We ran r²SCAN+U on MnNi₄O₅ (I4/mmm, tetragonal) and found that its total spin moment is 0.00 μB per formula unit.